First-principles data

[DFT (r2SCAN)] Ca4Nb2O9 (P-3c1): cell volume (Z = 2) = 403.2 Å³
[PET-OMat-S (machine-learned potential)] RePt2Ni (#123): cell volume = 57.40 Å³, number of formula units Z = 1
[DFT (PBEsol)] Co2PtAl3 (#10): unit cell volume (Z = 1) = 74.03 Å³, volume per atom = 12.34 Å³
[DFT (PBEsol)] Zr3WCo2Si3 (Amm2): cell volume V = 274.2 Å³, number of formula units Z = 2, volume per atom = 15.23 Å³
[r2SCAN+D3(BJ)] C2H9N5S7 (#2): unit cell volume (46 atoms) = 610.2 Å³, volume per atom = 13.27 Å³
[DFT (r2SCAN)] Mo6Mn6P7 (#174): unit cell volume = 261.1 Å³, number of atoms in the cell = 19, volume per atom = 13.74 Å³
[vdW-DF3-opt1] MgCd3S2Se2 (#160): unit cell volume (hexagonal axes, 24 atoms) = 627.0 Å³
[PET-OMat-S (machine-learned potential)] Fe5PdNi6 (#65): conventional cell volume (24 atoms) = 277.9 Å³
[DFT (PBEsol)] Ta2TiWCo8 (#115): unit cell volume (12 atoms) = 143.1 Å³
[vdW-DF] Mg3CuAg2 (#123): conventional cell volume = 109.6 Å³, number of atoms in the cell = 6
[WC] LaPd2Ge2 (#139): volume of the conventional unit cell = 191.1 Å³, number of atoms in the cell = 10
[DFT (PBEsol)] ZrPdGe (#62): volume of the unit cell = 200.7 Å³, number of formula units Z = 4, volume per atom = 16.73 Å³